Simulation summary

compound, space group, method, density of states within about 0.2 eV of the Fermi level [states/eV per atom], mean Fermi velocity [10⁵ m/s]
Zr2AgAl, Pmm2, TM, 0.734, 3.044